harmonic phonons (r2SCAN+U, with PBEsol+U's Born charges) gives LiBeCr(PO4)2 in P3 an ω_upper/ω_lower of the lowest-lying phonon gap (r2SCAN+U, 1 if none) of 1.05, a r2SCAN+U ZPE of 101.0 meV atom⁻¹, a vibrational contribution to the entropy at T = 298 K from r2SCAN with a Hubbard U correction of 159 J/(mol K) and a phonon heat capacity at 298 K in the harmonic approximation (r2SCAN+U) of 196 J/(mol K).